According to r2SCAN+U, MgFeF4 [C2/c] has a Néel transition temperature of 3.6 K, a MFA critical temperature T<sub>c</sub> of 7.1 K, a Curie-Weiss temperature θ<sub>CW</sub> of 3.6 K, a bandwidth of the spin-wave dispersion of 1.7 meV, a maximum magnon velocity of 0.17 km/s and a velocity of the slowest spin waves of 0.05 km/s. According to r2SCAN+U, Na<sub>2</sub>CuMgF<sub>6</sub> [P2<sub>1</sub>/c] has a ΔE<sub>hull</sub> of 12 meV atom⁻¹ and a ρ<sub>calc</sub> of 3.65 g/cm³. According to r2SCAN meta-GGA, LiPaSe2 [R-3m] has a nearest-neighbour Li–Se distance of 2.78 angstrom and a nearest-neighbour Pa–Se distance of 2.92 angstrom. According to HSE06 hybrid DFT, CeAg2UO2Te2 [P4mm] has a computed band gap of 0.88 eV.